Simulation summary

1. trigonal Cu2 Ni1 Pt1 (P3m1): SevenNet-0 (machine-learned potential) unit cell volume (4 atoms) 51.27 Å³
2. Mg3ZnO4 (Pmmm): rigid-ion Morse (force field) unit cell volume (8 atoms) 75.27 Å³
3. tetragonal Ag1 Ge1 S4 Tl1 Zn1 (I-4): r²SCAN+rVV10 unit cell volume 356.3 Å³, number of atoms in the cell 16, volume per atom 22.27 Å³
4. chalcopyrite magnesium germanium phosphide: DFT (PBEsol) unit cell volume (Z = 4) 352.3 Å³
5. Mg3Ru(SO4)4 (Cmcm): HSE06 hybrid DFT unit cell volume (Z = 4) 1078 Å³, volume per atom 11.23 Å³
6. monoclinic Ca1 Ga4 (C2/m): PET-OMat-S (machine-learned potential) (remark: doubtful) unit cell volume (10 atoms) 209.1 Å³, volume per atom 20.91 Å³
7. orthorhombic Cs2 F4 Ta1 (Fmmm): DFT-LDA unit cell volume 510.8 Å³, number of atoms in the cell 28
8. orthorhombic Cl4 Fr1 K3 (Cmmm): DFT (PBEsol) unit cell volume 542.3 Å³, number of atoms in the cell 16, volume per atom 33.90 Å³
9. rhombohedral Ni1 Pd8 Sr3 (R3m): r2SCAN meta-GGA unit cell volume (hexagonal axes) 687.2 Å³, number of atoms in the cell 36, volume per atom 19.09 Å³
10. tetragonal Ba2 O6 Sn1 Ti1 (P4/mmm): PET-MAD-S 1.6+D3(BJ) (machine-learned potential) unit cell volume (10 atoms) 133.3 Å³
11. TaMoWAl (I4/mmm): EAM (force field) (remark: doubtful: it relaxed to a cell whose proportions differ from the given one's by over 8%) unit cell volume 267.5 Å³, number of formula units Z 4
12. LaNiRhSn2 (P4/nmm): DFT (PBEsol) unit cell volume (10 atoms) 203.4 Å³
13. tetragonal Pt4 Rh1 V5 (P4/mmm): PET-OMAD-S (machine-learned potential) unit cell volume (Z = 1) 136.3 Å³
14. Ra3SnO4(O2) (Cmmm): HSE06 hybrid DFT unit cell volume (Z = 2) 354.8 Å³
15. tetragonal Ag2 B1 Ba1 S4 (I-42m): r2SCAN meta-GGA unit cell volume (Z = 2) 329.4 Å³
16. orthorhombic Cl2 Mn2 O1 (Fddd): r²SCAN+U unit cell volume 731.6 Å³, number of atoms in the cell 40
17. cubic neodymium aluminate: r2SCAN meta-GGA unit cell volume 52.55 Å³, number of formula units Z 1
18. orthorhombic Sn1 V6 Zn1 (Pmm2): r2SCAN meta-GGA unit cell volume (Z = 1) 118.2 Å³, volume per atom 14.77 Å³
19. trigonal Se1 Te5 Zr3 (P3m1): r²SCAN+D3(BJ) unit cell volume (Z = 1) 269.7 Å³, volume per atom 29.97 Å³
20. orthorhombic La1 Na1 Se4 Si1 (Ama2): r²SCAN+rVV10 unit cell volume (28 atoms) 726.3 Å³
21. Ti4PtSi3 (Pm): SevenNet-l3i5 (machine-learned potential) unit cell volume 125.9 Å³, number of formula units Z 1, volume per atom 15.74 Å³
22. YZnAsO (P4/nmm): MACE-MPA-0 (machine-learned potential) unit cell volume 139.0 Å³, number of formula units Z 2
23. orthorhombic C4H6Se2 (Fdd2): r²SCAN+D3(BJ) unit cell volume (96 atoms) 1297 Å³
24. trigonal Cl6 Cs1 Pu1 Zn1 (P312): r²SCAN+U unit cell volume (Z = 1) 312.0 Å³
25. monoclinic C3H9Br2IO (C2/c): DFT (PBEsol) unit cell volume 1828 Å³, number of formula units Z 8, volume per atom 14.28 Å³
26. La3ScO6 (P3m1): SevenNet-l3i5 (machine-learned potential) unit cell volume (Z = 1) 153.5 Å³, volume per atom 15.35 Å³
27. W3MnNi2C (Fd-3m): DFT (PBE) unit cell volume 1378 Å³, number of atoms in the cell 112, volume per atom 12.30 Å³
28. triclinic Ge2 S2 Se1 Sn2 Te1 (P1): MACE-MPA-0 (machine-learned potential) unit cell volume 432.4 Å³, number of formula units Z 2
29. rhombohedral nickel trifluoride (R-3c): DFT (PBEsol) unit cell volume (hexagonal axes, Z = 6) 255.9 Å³
30. wurtzite-stannite copper zinc germanium sulfide (Pmn21): HSE06 hybrid DFT unit cell volume 302.9 Å³, number of atoms in the cell 16
31. orthorhombic C1 Nb1 Zr2 (Cmcm): HSE06 hybrid DFT unit cell volume 265.5 Å³, number of formula units Z 4, volume per atom 16.60 Å³
32. tetragonal Co1 Cu2 In2 Pd1 Zr2 (P-4m2): r2SCAN meta-GGA unit cell volume (8 atoms) 132.9 Å³